First-principles data

Task: estimate the r²SCAN+rVV10 result for CuCrO2 [R-3m] (remark: with HSE06's ε∞).
Answer: highest phonon at Γ with LO-TO splitting 778 cm⁻¹